Calculated properties

We ran HSE on orthorhombic Ca$_2$Ga$_3$ (#71) and found that its volume is 24 Å³/atom.